We ran PET-MAD, harmonic, at constant volume, on a structure that the potential relaxed and DFT didn't on Te3 W2 [Cm] and found that its harmonic phonon heat capacity at 298 K calculated with a machine-learned potential is 120.5 J/(mol K).
When Ge4 La2 Ni3 Sc1 [P-4m2] is calculated with DFT-r2SCAN, the convex hull distance ΔE<sub>hull</sub> is 87 meV atom⁻¹, the cohesive energy per atom is 4.88 eV/atom, the electronic density of states at the Fermi level N(E<sub>F</sub>) is 0.50 per eV per atom, the unenhanced Sommerfeld coefficient γ is 11.8 mJ/(mol K²) and the density is 7.04 g/cm³.